[r²SCAN] Tb2GeB2O8 [Pbcn]: one-dimensional rms displacement of Tb atoms at 0 K = 0.031 Å, one-dimensional rms displacement of Ge atoms at 0 K = 0.034 Å, one-dimensional rms displacement of B atoms at 0 K = 0.049 Å, one-dimensional rms displacement of O atoms at 0 K = 0.052 Å